Q: What does r2SCAN meta-GGA give for Sc5PdPt2 (Pbam)?
A: The σ_abs/V for a small spherical nanoparticle in water at λ = 400–700 nm is 20 μm²/μm³ and the σ_abs/V for a small spherical nanoparticle in water at λ = 700–1350 nm is 5.8 μm²/μm³.

Q: What does r2SCAN meta-GGA give for Heusler LiNi2Ge?
A: The σ_abs/V for a small spherical nanoparticle in water at λ = 400–700 nm is 25 μm²/μm³ and the σ_abs/V for a small spherical nanoparticle in water at λ = 700–1350 nm is 7.8 μm²/μm³.

Task: estimate the r2SCAN meta-GGA result for eta-carbide-type Zr4Pt2O.
Answer: σ_abs/V for a small spherical nanoparticle in water at λ = 400–700 nm 13 μm²/μm³ and σ_abs/V for a small spherical nanoparticle in water at λ = 700–1350 nm 5.3 μm²/μm³

Q: What does r2SCAN meta-GGA give for Sc3RhGa12 (P4/mmm, no. 123)?
A: The σ_abs/V for a small spherical nanoparticle in water at λ = 400–700 nm is 11 μm²/μm³ and the σ_abs/V for a small spherical nanoparticle in water at λ = 700–1350 nm is 3.4 μm²/μm³.